First-principles data

DFT-r2SCAN gives gamma-lithium metaborate a shear modulus G of 121 GPa and a tensile modulus of 293 GPa. DFT-r2SCAN gives La₂Mo₂Ge₂C [No. 12] a shear modulus G of 57.3 GPa, a tensile modulus of 146 GPa, a Poisson's coefficient ν of 0.28, a mass density of 7.39 g/cc, a B of 107 GPa and a universal elastic anisotropy index of 0.79.